Simulation summary

| compound | symmetry | case | method | remark | result |
|---|---|---|---|---|---|
| Ti5Ir4In | P4/mmm | - | DFT-r2SCAN | - | formation enthalpy -0.8 eV atom⁻¹ |
| MoAmRa2O6 | Fmmm, orthorhombic | - | DFT-HSE06 | - | maximum absolute local magnetic moment on Am (atomic-sphere integration) 5.27 μB; maximum absolute local magnetic moment on Mo (atomic-sphere integration) 0.54 μB |
| Bi2Au3KCs2 | R-3m, rhombohedral | - | r2SCAN+rVV10 | - | CBM effective mass 0.45 mₑ |
| Cd3ZnTe4 | I-42m | Sb on Te's site | r2SCAN+rVV10, against HSE06's band edges | - | EA − EV 0.51 eV; ionisation energy of the defect's deepest level with respect to the closer band edge 0.51 eV |
| AlZr3Hf2 | Pmc21, orthorhombic | - | DFT-r2SCAN | - | DOS at the Fermi level (SOC included) 0.98 per eV per atom; E_coh with spin-orbit coupling 5.53 eV atom⁻¹ |
| Ga2La2Se(01-18) surface | R-3m, rhombohedral | - | r2SCAN+D4 | - | E_surf 1.1 J m-2 |
| CrNiTe4 | C2/m, monoclinic | - | r2SCAN+rVV10 | - | elastic constant C46 0.2 GPa |
| Sn4CdZn3Sc4 | Imm2, orthorhombic | - | DFT-PBEsol | - | density of states within about 0.4 eV of the Fermi energy 0.431 states/eV per atom; largest normal-mode wavenumber at the simulation cell's Brillouin-zone center 225.3 cm-1 |
| ZrZnMgO4 | Imma, orthorhombic | - | DFT-r2SCAN | - | Zr a-axis RMS displacement at 298 K 0.079 Å; root mean square displacement (RMSD) of Zr along the crystallographic b axis at 298 K 0.057 Å; square root of the c-axis mean-square displacement (MSD) of Zr at 298 K 0.066 Å; O a-axis RMS displacement at 298 K 0.073 Å; root mean square displacement (RMSD) of O along the crystallographic b axis at 298 K 0.072 Å; square root of the c-axis mean-square displacement (MSD) of O at 298 K 0.073 Å |
| Ru5NbZr2B2 | P4/mbm, tetragonal | - | DFT-r2SCAN | - | unscreened free-carrier plasma energy ħω_p 2.87 eV; minimum unscreened plasma energy over polarizations 2.82 eV; lowest-energy plasmon 23.40 eV; αs (opaque sample) 46 %; luminous transmittance of a 10 nm thick film 13 %; hyperbolic bandwidth 0.00 eV |
| Mn3V3C | Fd-3m, cubic | - | DFT-r2SCAN | - | bulk modulus B 146 GPa |
| VNbTi2O8 | P2/m, monoclinic | under biaxial strain of +1.5% in the (001) plane | DFT-HSE06 | - | maximum local spin moment 1.823 μB |
| CdI2-type SiS2 | P-3m1, trigonal | point defect Li_{i} | a hydrogen-like model (on r2SCAN+rVV10's band mass) | a hydrogen-like estimate | donor ionisation energy (EC − ED) 0.06 eV; ionisation energy of the defect's deepest level with respect to the closer band edge 0.06 eV |
| gamma-AlTi | - | -3% uniaxial deformation along [001], cell otherwise fixed | DFT-HSE06 | - | min. optical phonon freq. at Γ (imag. as negative) 296.3 cm-1 |
| Sn3CdO4 | I4mm, tetragonal | under an applied pressure of 4 GPa | rVV10 | - | average volume per atom 16 Å^3/atom |
| Ir3Fe | P4/mmm, tetragonal | - | LDA+SOC | - | magnetic moment per atom 0.0 μB per atom |